Computed values

Crystal	Space group	Method	Remark	Result
BaB2C4	Cmcm	DFT (r2SCAN)	-	magnetic moment 0.00 μB/formula unit
Re4AgLi3O8F16	P1	r²SCAN+rVV10	-	magnetic moment 0.00 μB/formula unit
GaMnNi2	I4/mmm	DFT (r2SCAN)	-	magnetic moment per formula unit 4.73 μB
La3Bi	Pm-3m	DFT (PBE)	-	magnetic moment 0.00 μB per formula unit
Al4CoAs4Se	R3m	hybrid DFT (HSE06)	another spin order may be lower	total spin moment per formula unit 3.0 μB
Hg2SeS	I-42d	DFT (r2SCAN)	-	total spin moment per formula unit 0.00 μB
SnBa2GeO6	P2_1/c	DFT (r2SCAN)	-	magnetic moment 0.00 μB/formula unit
CoRh	P-6m2	DFT (PBEsol)	-	net magnetisation 2.36 μB per formula unit